1. Ba4P2Se (I41/amd): r²SCAN+rVV10 unit cell volume 1081 Å³, number of formula units Z 4, volume per atom 38.59 Å³